When SnPbInI7 [Cm] is calculated with r2SCAN, the ⟨d⟩ from the In site to its 4 NNs is 2.916 Å.